Simulation summary

Compound & Symmetry & Method & Total-energy difference E(nonpolar reference) − E(polar) [meV per atom] \\
\hline
La2Se2S & Cmc21 & r2SCAN+rVV10 & 108 \\
wurtz-stannite GaCd2AgSe4 & - & r2SCAN+rVV10 & 143 \\
Rb2O2H2SeCl4 & Cmc21 & DFT (r2SCAN) & 139 \\
Ba2SnSb2 & Cmc21 & r2SCAN+rVV10 & 106 \\